Calculated properties

orthorhombic Mg<sub>3</sub>AuRh<sub>4</sub> (Cmmm) by r²SCAN → unit cell volume (16 atoms) 239.2 Å³
trigonal Ga<sub>4</sub>B<sub>2</sub>As<sub>3</sub>Sb<sub>3</sub> (P3m1) by r²SCAN → volume of the unit cell 272.3 Å³, number of atoms in the cell 12
cubic Laves phase Ni<sub>2</sub>Ca by r²SCAN → volume of the conventional unit cell 361.0 Å³, number of atoms in the cell 24, volume per atom 15.04 Å³
cubic MnLi<sub>6</sub>Br<sub>8</sub> (Fm-3m) by r²SCAN+U → cell volume 1330 Å³, number of formula units Z 4, volume per atom 22.16 Å³
tetragonal FePtCa<sub>2</sub>N (P4/mmm) by GGA-PBEsol → unit cell volume (Z = 1) 84.14 Å³, volume per atom 16.83 Å³
BaGe2O5 (Cmce) by HSE → volume of the conventional unit cell (64 atoms) 787.8 Å³
cubic TaSe<sub>2</sub> (Pa-3) by r²SCAN+rVV10 → cell volume V 255.6 Å³, number of atoms in the cell 12, volume per atom 21.30 Å³
monoclinic Zr<sub>4</sub>Hf<sub>4</sub>CN (C2/m) by BEEF-vdW → volume of the unit cell 378.3 Å³, number of atoms in the cell 20
orthorhombic Nb<sub>2</sub>Ca<sub>2</sub>O<sub>7</sub> (Cmcm) by r²SCANh → unit cell volume (44 atoms) 583.0 Å³
monoclinic BaSi<sub>3</sub>P<sub>2</sub>S<sub>4</sub> (C2) by r²SCAN+rVV10 → unit cell volume 454.0 Å³, number of atoms in the cell 20, volume per atom 22.70 Å³
orthorhombic AlIn<sub>3</sub>AsBi<sub>3</sub> (Pmm2) by N12 → cell volume V (8 atoms) 272.1 Å³, volume per atom 34.02 Å³
orthorhombic Zn<sub>3</sub>Cd<sub>2</sub>SeTe<sub>4</sub> (Imm2) by PET-MAD-S 1.6 (machine-learned potential) → cell volume 596.5 Å³, number of atoms in the cell 20
monoclinic SrCs<sub>2</sub>I<sub>4</sub> (C2/m) by r²SCAN+rVV10 → unit cell volume (14 atoms) 671.9 Å³
triclinic AlTa<sub>2</sub>ZrC<sub>4</sub> (P1) by N12 → unit-cell volume (Z = 2) 173.0 Å³
cubic RuCr (Pm-3m) by SevenNet-l3i5 (machine-learned potential) → unit cell volume 26.44 Å³, number of atoms in the cell 2, volume per atom 13.22 Å³
orthorhombic Sc<sub>2</sub>MgO<sub>4</sub> (Cmce) by MS1 → unit-cell volume 324.3 Å³, number of atoms in the cell 28, volume per atom 11.58 Å³